According to rigid-ion Morse (force field), GeSi3O8 (C2/m) has a unit cell volume of 206.7 Å³ and a number of atoms in the cell of 24.

At the PET-OMat-S (machine-learned potential) level, Ge2SSe (R-3m) shows a unit-cell volume (hexagonal axes) of 257.1 Å³, a number of formula units Z of 3 and a volume per atom of 21.43 Å³.

According to r2SCAN+rVV10, BiIn2Se3 (Immm) has a unit cell volume of 319.4 Å³ and a number of atoms in the cell of 12.

According to DFT-PBEsol, Cs2MgSi (Cmcm) has a conventional cell volume of 641.9 Å³ and a number of formula units Z of 4.

According to PET-OMat-S (machine-learned potential), the Li-Al compound Li9Al4 (C2/m) has a unit-cell volume of 428.9 Å³ and a number of formula units Z of 2.

According to SevenNet-0+D3(BJ) (machine-learned potential), BaSr2SiO5 (Fmmm) has a unit cell volume of 1101 Å³, a number of atoms in the cell of 72 and a volume per atom of 15.29 Å³.

At the PET-OMAD-S (machine-learned potential) level, Pb5SnS4Se2 (C2/m) shows a conventional cell volume of 629.7 Å³, a number of atoms in the cell of 24 and a volume per atom of 26.24 Å³.

According to DFT-PBE, O3-NaRhO2 (R-3m) has a unit cell volume (hexagonal axes, 12 atoms) of 136.7 Å³ and a volume per atom of 11.39 Å³.

At the DFT-r2SCAN level, silver gold niobium selenide (AgAuNb2Se4) (P-3m1) shows a conventional cell volume (Z = 1) of 172.9 Å³.

At the vdW-DF-C09 level, Sn3Ge3N8 (R3) shows a volume of the unit cell (hexagonal axes, 42 atoms) of 548.6 Å³.

According to r2SCAN+rVV10, alpha-mercurous molybdate has a unit cell volume (Z = 4) of 446.6 Å³.

According to GFN1-xTB (tight binding), ordered Ge0.25Si0.75 (Pm) has a conventional cell volume of 270.6 Å³ and a number of atoms in the cell of 12.

According to r2SCAN+rVV10, CdSiAsP (Cc) has a unit cell volume (Z = 4) of 356.8 Å³.

According to DFT-PBEsol, vacancy-ordered double perovskite cesium tin(IV) bromide has a unit cell volume (36 atoms) of 1262 Å³.

According to r2SCAN+U, chromium tantalum oxide (Cr2TaO6) (P42/mnm) has a cell volume V (18 atoms) of 186.8 Å³ and a volume per atom of 10.38 Å³.

At the DFT-HSE06 level, Pr2Ti2O5S2 (I4/mmm) shows a cell volume (22 atoms) of 346.1 Å³ and a volume per atom of 15.73 Å³.

At the DFT-PBEsol level, Al2PSb (R3m) shows a conventional cell volume (hexagonal axes) of 295.6 Å³ and a number of formula units Z of 3.

At the PET-OMat-S (machine-learned potential) level, Se7S (I4/mmm) shows a conventional cell volume of 352.6 Å³ and a number of atoms in the cell of 16.

According to DFT-HSE06, potassium silver carbide (KAgC2) (P42/mmc) has a unit-cell volume of 210.0 Å³ and a number of atoms in the cell of 8.

According to DFT-r2SCAN, Al4GeP3 (P-43m) has a unit cell volume of 171.4 Å³ and a number of atoms in the cell of 8.

According to DFT-PBE, SrInP (P-6m2) has a unit-cell volume of 82.57 Å³ and a number of atoms in the cell of 3.

At the DFT-PBE level, Pb2OF5 (C2/m) shows a cell volume V (Z = 4) of 538.4 Å³.

At the MACE-MPA-0 (machine-learned potential) level, calcium hafnium aluminum carbide (Ca3Hf3Al2C2) (P-4m2) shows a conventional cell volume of 202.6 Å³ and a number of formula units Z of 1.

According to DFT-r2SCAN, CsN3·H2O (Pnma) has a conventional cell volume of 499.5 Å³ and a number of atoms in the cell of 28.